DFT results

r²SCAN+rVV10 run on Ni2ScSbO6 [R3, no. 146] finished: volume of the conventional unit cell (hexagonal axes, 30 atoms) = 321.3 Å³
GGA-PBE run on Ag finished: volume of the conventional unit cell = 71.30 Å³, number of atoms in the cell = 4